CsSe2Sm in R-3m
functional: HISS
magnetic moment per atom: 1.25 μ_B/atom

Pd(BF4)F in P4/n
functional: r²SCAN
magnetic moment per atom: 0.00 μ_B/atom

MnRh2Te4 in Fd-3m
functional: r²SCAN+rVV10
magnetic moment per atom: 0.00 μ_B/atom

Cl9KTl3V2 in C2/m
functional: r²SCAN+U+rVV10
magnetic moment per atom: 0.00 μ_B/atom

Sc2MgGa in P4/mmm
functional: r²SCAN
magnetic moment per atom: 0.00 μ_B/atom

PdCoAuIn in Pmmm
functional: PBEsol
magnetic moment per atom: 0.27 μ_B/atom

Cs4FeO6Ru in P-1
functional: r²SCAN+U
magnetic moment per atom: 0.00 μ_B/atom

S10V4Zr in P-3m1, -3% (0001) biaxial strain
functional: HSE06
magnetic moment per atom: 0.27 μ_B/atom